Calculated properties

With MACE-MPA-0+D3(BJ) (machine-learned potential), we obtain for MgCd2ZnS4 [Cm] a unit cell volume of 367.7 Å³ and a number of atoms in the cell of 16.
Calculations on Ru3GaAl2 [Cmmm] with DFT-r2SCAN yield a unit cell volume of 159.9 Å³ and a number of formula units Z of 2.
Calculations on AgBa₂TlI₆ [R3] with DFT-r2SCAN yield a unit cell volume (hexagonal axes) of 1408 Å³ and a number of atoms in the cell of 30.
Calculations on LiFeRuO₄ [Cm] with r2SCAN+U yield a unit cell volume (28 atoms) of 293.7 Å³.
With DFT-PBE, we obtain for In3NO3 [R-3m] a unit cell volume (hexagonal axes) of 593.4 Å³, a number of atoms in the cell of 42 and a volume per atom of 14.13 Å³.
With DFT-r2SCAN, we obtain for MgZrZn [P4/nmm] a volume of the conventional unit cell of 116.9 Å³, a number of formula units Z of 2 and a volume per atom of 19.49 Å³.
Calculations on HfPdZn₂ [P4/mmm] with rev-vdW-DF2 yield a cell volume V of 65.27 Å³ and a number of atoms in the cell of 4.
With DFT-HSE06, we obtain for InPS4 [I-4] a unit cell volume of 305.0 Å³ and a number of formula units Z of 2.
Calculations on Pd₅ZnAl₅ [P3m1] with DFT-r2SCAN yield a unit cell volume (Z = 1) of 164.4 Å³ and a volume per atom of 14.95 Å³.
With DFT-PBEsol, we obtain for BaSrMgMoO₆ [F-43m] a cell volume of 505.4 Å³ and a number of formula units Z of 4.
Calculations on MgHgZnS₃ [Cm] with DFT-PBEsol yield a conventional cell volume (Z = 2) of 266.3 Å³.
With r2SCAN+D3, we obtain for CsCuS₆ [P-1] a conventional cell volume of 796.2 Å³ and a number of formula units Z of 4.